1. Y2Sc6O3 (I4/mmm): r2SCAN unit cell volume (22 atoms) 402.4 Å³
2. AsIn₃P₂ (#156): GFN1-xTB (tight binding) volume of the unit cell 162.3 Å³, number of formula units Z 1, volume per atom 27.05 Å³
3. Ag₂AuBi₂FrK₂ (#12): PET-MAD-S 1.6 (machine-learned potential) conventional cell volume (16 atoms) 557.2 Å³, volume per atom 34.83 Å³
4. HfWPt4 (Pmmm): r2SCAN unit cell volume 95.58 Å³, number of formula units Z 1
5. AsCu₅Y (#123): MACE-MPA-0 (machine-learned potential) conventional cell volume (Z = 1) 113.8 Å³
6. AlMgN₄NbW (#156): r2SCAN unit cell volume 77.36 Å³, number of formula units Z 1
7. Al₂NiO₅ (#14): r2SCAN+U unit cell volume (64 atoms) 564.5 Å³
8. La2PtGa (P4/mmm): WC conventional cell volume (4 atoms) 98.94 Å³
9. CaGa₄Ti (#191): PBEsol unit cell volume 108.5 Å³, number of atoms in the cell 6
10. LiRhIn2 (Fm-3m): r2SCAN unit cell volume 269.9 Å³, number of atoms in the cell 16
11. CNNbV (#156): PBE unit-cell volume 40.62 Å³, number of atoms in the cell 4
12. WAl5 (P6322): PET-OMAD-S (machine-learned potential) unit cell volume 181.4 Å³, number of atoms in the cell 12, volume per atom 15.11 Å³